DFT results

Task: estimate the r2SCAN result for melt-quenched amorphous Zr-P (23 at.% P, balance Zr) (remark: a learned potential made the glass).
Answer: 300 K resistivity by the Kubo-Greenwood (KG) method 188 μΩ·cm